First-principles data

CdGaSbS (R3m, No. 160) by PET-OMat-S (machine-learned potential) -> cell volume V (hexagonal axes, Z = 3) 338.3 Å³, volume per atom 28.19 Å³
Zn2InHgAl2 (P4mm, No. 99) by PBEsol -> volume of the unit cell 111.2 Å³, number of formula units Z 1
Pt3Ni5Ge2Si2 (P3m1) by r2SCAN -> volume of the conventional unit cell 159.0 Å³, number of formula units Z 1
CaSnTi2O6 (Pmm2, No. 25) by PBEsol -> unit cell volume (Z = 1) 128.9 Å³
α-Zn2V2O7 by r2SCAN+rVV10 -> volume of the unit cell 565.4 Å³, number of atoms in the cell 44
TiPdSi2 (Pmc21, No. 26) by r2SCAN -> unit-cell volume (8 atoms) 118.1 Å³
Ba5(BO3)3F (Pnma, No. 62) by r2SCAN -> unit cell volume (72 atoms) 1167 Å³
Bi2In2Te3S3 (Pm, No. 6) by rVV10 -> unit-cell volume (10 atoms) 299.1 Å³, volume per atom 29.91 Å³
TiSi2O6 (I4/mmm) by PBE -> unit cell volume (Z = 4) 832.7 Å³
Cu2Ga2Se3S (C2) by PET-OMat-S (machine-learned potential) -> cell volume V 346.8 Å³, number of atoms in the cell 16, volume per atom 21.68 Å³
InAl4As5 (I-4, No. 82) by r2SCAN+rVV10 -> conventional cell volume 473.0 Å³, number of atoms in the cell 20, volume per atom 23.65 Å³
VTiCN (P4/mmm, No. 123) by PBEsol -> cell volume V 36.40 Å³, number of formula units Z 1